Simulation summary

Compound  Space group  Theory  Compression modulus [GPa]
tetragonal YSc2SnC  P4/mmm  r2SCAN meta-GGA  99